Computed values

Task: estimate the vdW-DF3-opt1 result for LiAg2NbSe4 (P-42m).
Answer: unit cell volume (Z = 1) 224.5 Å³

Task: estimate the r2SCAN meta-GGA result for Nb6InBi (Pm-3).
Answer: unit cell volume (Z = 1) 151.9 Å³ and volume per atom 18.98 Å³

Q: What does DFT (PBEsol) give for LaLi5F8 (I-4m2)?
A: The unit cell volume is 306.4 Å³, the number of atoms in the cell is 28 and the volume per atom is 10.94 Å³.

Q: What does DFT (PBE) give for InScN2 (P-4m2)?
A: The unit cell volume (4 atoms) is 61.37 Å³ and the volume per atom is 15.34 Å³.

Task: estimate the vdW-DF2 result for Heusler Rh2CuSn.
Answer: unit cell volume 262.9 Å³ and number of formula units Z 4

Task: estimate the PET-OMAD-S (machine-learned potential) result for Li2MoSe4 (Fd-3m).
Answer: unit cell volume (56 atoms) 1266 Å³

Q: What does r2SCAN+D3(BJ) give for K2CaTa2O7 (I4/mmm)?
A: The unit cell volume is 335.6 Å³ and the number of atoms in the cell is 24.

Task: estimate the DFT (PBE) result for PbLaTe (P4/nmm).
Answer: unit cell volume (Z = 2) 197.1 Å³

Q: What does r2SCAN+rVV10 give for Li5AuI6 (P3m1)?
A: The unit cell volume is 378.5 Å³ and the number of atoms in the cell is 12.

Q: What does PET-OMAD-S (machine-learned potential) give for Cr (Im-3m)?
A: The unit cell volume (2 atoms) is 22.20 Å³.

Task: estimate the r2SCAN meta-GGA result for Ca2TaIr4Si3 (P-4m2).
Answer: unit cell volume 175.0 Å³ and number of formula units Z 1

Task: estimate the DFT-LDA result for Ge5Si3 (Amm2).
Answer: unit cell volume (16 atoms) 334.3 Å³

Q: What does r2SCAN+rVV10 give for Rb4H2S (I41/amd)?
A: The unit cell volume (Z = 4) is 896.0 Å³.

Task: estimate the r2SCAN meta-GGA result for KBa2VO5 (I4/mcm).
Answer: unit cell volume 633.6 Å³ and number of formula units Z 4

Q: What does PET-OMat-S (machine-learned potential) give for TiTa3 (Cmmm)?
A: The unit cell volume is 143.8 Å³ and the number of formula units Z is 2.

Q: What does revTPSS give for HoPt3 (Pm-3m)?
A: The unit cell volume is 66.36 Å³ and the number of atoms in the cell is 4.

Q: What does DFT (PBE) give for WTeO6 (P21/c)?
A: The unit cell volume is 206.1 Å³ and the number of formula units Z is 2.

Q: What does PBEsol+D3(BJ) give for CaCu2SiSe4 (I222)?
A: The unit cell volume (Z = 2) is 319.0 Å³.

Task: estimate the PET-OMAD-S (machine-learned potential) result for AlAsO4 (F-43m).
Answer: unit cell volume 493.7 Å³ and number of formula units Z 4

Q: What does rVV10 give for CuH4CoO4 (P-1)?
A: The unit cell volume (Z = 1) is 82.89 Å³.

Task: estimate the DFT (PBEsol) result for half-Heusler TaCoSn.
Answer: unit cell volume 204.4 Å³ and number of formula units Z 4

Task: estimate the r2SCAN meta-GGA result for Pd4ZnIn3 (P4/mmm).
Answer: unit cell volume 132.6 Å³ and number of formula units Z 1

Q: What does r2SCAN meta-GGA give for InThNSe2 (P21/m)?
A: The unit cell volume (Z = 2) is 230.6 Å³ and the volume per atom is 23.06 Å³.

Task: estimate the DFT (PBE) result for brizziite (NaSbO3).
Answer: unit cell volume (hexagonal axes, 30 atoms) 409.2 Å³ and volume per atom 13.64 Å³

Q: What does PBE+D3(BJ) give for AlB3N4 (P-6m2)?
A: The unit cell volume is 81.79 Å³, the number of atoms in the cell is 8 and the volume per atom is 10.22 Å³.

Q: What does r2SCAN meta-GGA give for cotunnite-type ThO2?
A: The unit cell volume (12 atoms) is 164.8 Å³.

Task: estimate the r2SCANh result for Li3AlP2 (Cmce).
Answer: unit cell volume (Z = 8) 780.0 Å³

Task: estimate the MACE-MPA-0 (machine-learned potential) result for Al2GaSbAs2 (P1).
Answer: unit cell volume 304.7 Å³ and number of formula units Z 2

Task: estimate the SevenNet-0 (machine-learned potential) result for CuAu-I ordered InGaAs2 (P-4m2).
Answer: unit cell volume 106.6 Å³, number of formula units Z 1 and volume per atom 26.65 Å³

Task: estimate the PET-OMAD-S (machine-learned potential) result for InGa2Al2N5 (Imm2).
Answer: unit cell volume 234.5 Å³ and number of formula units Z 2

Task: estimate the PBE+U result for VO (Immm).
Answer: unit cell volume (4 atoms) 41.60 Å³

Task: estimate the r2SCAN meta-GGA result for Ni26Rh2Pt49Cd (P3).
Answer: unit cell volume (Z = 1) 1101 Å³